{"compound": "Cs4K2CuSi2O8", "space_group": "P4_2/mnm", "method": "DFT (r2SCAN)", "average phonon frequency of the Cs atoms [cm-1]": 67, "average phonon frequency of the K atoms [cm-1]": 144, "average phonon frequency of the Cu atoms [cm-1]": 208, "average phonon frequency of the Si atoms [cm-1]": 559, "average phonon frequency of the O atoms [cm-1]": 415}
{"compound": "ZnInGaO4", "space_group": "R3m", "system": "interstitial H atom (H_{i}), under the most favorable growth conditions for the defect", "method": "r²SCAN with HSE06 band edges", "ΔE_f(q = +1) with the Fermi energy at the VBM [eV]": -1.53, "ΔE_f(q = 0) with the Fermi energy at the VBM [eV]": 1.45}
{"compound": "HfTi3C2", "space_group": "P-3m1", "method": "DFT (r2SCAN)", "modulus of elasticity in shear [GPa]": 51, "Young's modulus E [GPa]": 137}
{"compound": "Zr12Zn3Al", "space_group": "P4/mmm", "method": "DFT (r2SCAN)", "⟨q_Bader⟩(Zr) [e]": 0.46, "⟨q_Bader⟩(Zn) [e]": -1.39, "⟨q_Bader⟩(Al) [e]": -1.28}
{"compound": "Cu2Si", "space_group": "C2/m", "method": "DFT (r2SCAN)", "ΔH_f [eV atom⁻¹]": 0.0}
{"compound": "Rb2YScTe4", "space_group": "P2/m", "method": "r²SCAN+rVV10 shifted to the HSE06 gap", "long-wavelength refractive index": 2.54, "ε_∞": 6.45, "refractive index n (λ = 589 nm)": 2.94, "long-wavelength refractive-index anisotropy": 0.185, "Δn at 589 nm": 0.411, "threshold energy for direct absorption of 1 per micrometer [eV]": 2.37}
{"compound": "FeB4 in contact with In2AsP(001)", "method": "r²SCAN with HSE06 band edges", "remark": "this method failed its lab check", "n-type Schottky barrier height [eV]": 0.07, "p-type Schottky barrier height [eV]": 0.68}
{"compound": "La2CdCoO6", "space_group": "R-3", "method": "r²SCAN+U shifted to the HSE06 gap", "threshold energy for direct absorption of 1 per micrometer [eV]": 2.77, "calculated absorption edge offset above E_g [eV]": 0.00, "threshold energy for direct absorption of 10 per micrometer [eV]": 2.91, "α_dir(589 nm) [per μm]": 0.00, "photovoltaic efficiency limit of a 0.5 μm film from direct optical transitions [%]": 7.5}
{"compound": "Ba2GaSn2", "space_group": "Cmc2_1", "system": "keeping the Ba2GaBi2 lattice", "method": "DFT (r2SCAN)", "density of states within about 0.2 eV of the Fermi energy [states/eV per atom]": 0.737}
{"compound": "C30H34O2", "space_group": "P-1", "method": "r²SCAN+rVV10", "calculated minimum vertical gap between the valence and conduction bands [eV]": 3.04}
{"compound": "MgRh4Zn8", "space_group": "I4/mmm", "method": "DFT (r2SCAN)", "real dielectric function ε_1(633 nm)": -4.3, "imaginary permittivity ε″ at 633 nm": 8.5}
{"compound": "RuRhPtAl3", "space_group": "Amm2", "system": "(010) surface, 8.3 Å film", "method": "hybrid DFT (HSE06)", "work function [eV]": 4.8}
{"compound": "Ag2CdO4", "space_group": "I4_1/amd", "method": "DFT (r2SCAN)", "⟨q_Bader⟩(Ag) [e]": 1.21, "⟨q_Bader⟩(Cd) [e]": 1.32, "⟨q_Bader⟩(O) [e]": -0.93}
{"compound": "C7H13NO2", "space_group": "P-1", "method": "r²SCAN+rVV10", "energy offset between the first and second valence bands [eV]": 0.01}
{"compound": "LaSnSbO6", "space_group": "P312", "method": "DFT (r2SCAN)", "ε_∞": 3.69, "ionic permittivity": 9.94, "optical index n": 1.92, "optical anisotropy Δn": 0.077, "reflectance R (hν < E_g)": 0.099, "clamped-ion polarisability [Å³ per formula unit]": 14.5}
{"compound": "Na6O(PO4)Br", "space_group": "F-43m", "method": "DFT (r2SCAN)", "effective mass of electrons [m_0]": 0.45}
{"compound": "Sc2RuIn", "space_group": "P4/mmm", "system": "at 1.5 GPa", "method": "PET-OMAD-S (machine-learned potential)", "remark": "without LO-TO splitting", "top zone-centre optical mode [cm-1]": 299}
{"compound": "wadeite-type Rb2SnSi3O9", "system": "calculated at 300 K", "method": "DFT (r2SCAN)", "upper cut-off frequency enclosing 50% of the integrated spectral thermal conductivity κ(ω) [cm-1]": 50, "upper cut-off frequency enclosing 90% of the integrated spectral thermal conductivity κ(ω) [cm-1]": 237}
{"compound": "Na2CoSn5", "space_group": "C2", "system": "double counting: fixed, bands: pbesol, kelvin: 600", "method": "PBEsol+DMFT at 600 K with a fixed double counting, paramagnetic", "paramagnetic DMFT band gap [eV]": 0.0, "ratio of the DMFT effective mass to the band mass": 2.04, "Sommerfeld parameter γ per f.u. in dynamical mean-field theory (DMFT) [mJ/(mol K²)]": 21.4, "largest persistent on-site moment along one axis in the paramagnetic DMFT solution [μB]": 0.93, "maximum instantaneous local moment along a single axis (DMFT) [μB]": 1.55}
{"compound": "Pt7S8", "space_group": "Pmmm", "method": "r²SCAN+rVV10", "magnetic moment per atom [μB/atom]": 0.0}
{"compound": "CdTa2O6", "space_group": "C2/m", "method": "DFT (PBEsol)", "remark": "without LO-TO splitting", "top zone-centre optical mode [cm-1]": 833}
{"compound": "Cu5AgP", "space_group": "P4/mmm", "method": "DFT (r2SCAN)", "ΔH_f [eV atom⁻¹]": 0.0}
{"compound": "Zn(HSO4)2", "space_group": "P2_1/c", "system": "electron transport", "method": "r²SCAN + SOC", "Seebeck coefficient at 300 K and a carrier concentration of 1e+18 cm⁻³ [μV/K]": -418, "Seebeck coefficient at 300 K and a carrier concentration of 1e+19 cm⁻³ [μV/K]": -226, "Seebeck coefficient at 300 K and a carrier concentration of 1e+20 cm⁻³ [μV/K]": -75}
{"compound": "Sr2AgZn4Ga3", "space_group": "P-4m2", "method": "DFT (r2SCAN)", "C11 [GPa]": 108, "C12 [GPa]": 17.1, "C13 [GPa]": 49.8, "C33 [GPa]": 89.1, "C44 [GPa]": 30.8, "C66 [GPa]": 21.5}